Calculated properties

[LDA] B1 SiC (remark: doubtful: it includes the strain energy of another functional's geometry): energy relative to zinc blende = 666.4 meV atom⁻¹